Simulation summary

r2SCAN+U run on hexagonal cesium nickel fluoride in P63/mmc finished: vibrational free energy at 50 K = 40 meV/atom, vibrational free energy at 100 K = 36 meV/atom, vibrational free energy at 200 K = 18 meV/atom, vibrational free energy at 298 K = -10 meV/atom, vibrational free energy at 600 K = -135 meV/atom, vibrational free energy at 1000 K = -360 meV/atom
r²SCAN run on C14 Laves phase ThMn2 in P63/mmc finished: μ_0M = 0.029 T, degree of spin polarisation at the Fermi energy = -1 %
r²SCAN run on monoclinic Ru3Pt2 in C2/m finished: ε′(633 nm) = -30, Im(ε) at 633 nm = 44
r²SCAN run on Gd6BiO12 in R-3, at 300 K (remark: metallic, and in good metals electrons carry most of the heat; the lattice part leaves out scattering by electrons, so may be too high) finished: lattice thermal conductivity κ_L = 5.6 W m⁻¹ K⁻¹, k_L (no isotope scattering) = 5.6 W m⁻¹ K⁻¹, phonon thermal conductivity for a grain size of 100 nm = 3.6 W m⁻¹ K⁻¹, phononic thermal diffusivity = 2.3 mm²/s, isochoric heat capacity per unit volume = 2.39 MJ/(m³ K), heat-capacity-weighted mean anharmonic linewidth relative to frequency (%) = 2.0
r2SCAN+rVV10 run on monoclinic Ba2ZnBiAs in P21/m finished: constant-volume specific heat (Cv, 298 K) = 0.195 J/g·K
r2SCAN+rVV10 shifted to the HSE06 gap run on orthorhombic Ca4AsNTe in Cmcm finished: computed absorption edge offset above E_g = 0.36 eV, direct absorption onset at α = 10 μm⁻¹ = 2.76 eV, absorption coefficient at 589 nm from direct transitions = 1.9 per μm, ideal solar cell efficiency for a 0.5 μm thick absorber with direct absorption only = 18.4 %
PBEsol run on rhombohedral La2CoAlO6 in R-3 finished: computed band gap = 0.8 eV
r²SCAN run on MgHgS2 in P3m1 finished: density-of-states mass of conduction electrons = 0.15 m₀, effective density of states in the conduction band at 300 K = 1.5e+18 cm^-3, energy separation to the next conduction band = 4.05 eV, hole eff. mass = 1.9 m₀, m_h* (DOS) = 4.1 m₀, effective density of states for holes at T = 300 K = 2e+20 cm^-3
HSE06 + spin-orbit coupling run on orthorhombic BaAuSeF in Cmme, free carriers (electrons) finished: largest ratio of power factor to scattering time at 300 K with a thermopower of at least 100 μV/K in magnitude = 5.2 ×10¹⁰ W/(m K² s)
r²SCAN run on triclinic Sr4Au4InAg3 in P1 finished: mean atomic volume = 25 Å^3/atom
r²SCAN run on tetragonal LaNi2Zn9 in I41/amd finished: lightness in the CIE L*a*b* color space = 83, color coordinate a* = -3, b* = 2, CIELAB chroma C* = 4
r²SCAN run on rhombohedral Sr3Ta2O8 in R-3m finished: main component V_zz of the EFG tensor at Ta = 0.83 ×10²¹ V/m², EFG asymmetry parameter η at the Ta site = 0.00, magnitude of the Ta quadrupole coupling constant = 63.7 MHz, highest zero-field quadrupole resonance frequency of the Ta nuclei = 13.6 MHz
r²SCAN run on rhombohedral CaPd4AuSn2 in R-3m finished: nearest-neighbour bond length d(Pd–Au) = 2.70 Å, nearest-neighbour bond length d(Pd–Sn) = 2.79 Å, nearest-neighbour bond length d(Ca–Pd) = 2.92 Å
r2SCAN+rVV10 run on Rb2CaThSe4 in P2/m finished: nearest-neighbour bond length d(Th–Se) = 2.88 Å, nearest-neighbour bond length d(Ca–Se) = 2.99 Å, nearest-neighbour bond length d(Rb–Se) = 3.39 Å
r²SCAN run on pyrochlore Tl2Ru2O7 finished: mean atomic volume = 12 Å^3/atom
r²SCAN run on AgZn2In2 in P4/mbm finished: C_abs/V of a small sphere in water (400–700 nm) = 5.5 μm²/μm³, C_abs/V of a small sphere in water (700–1350 nm) = 1.2 μm²/μm³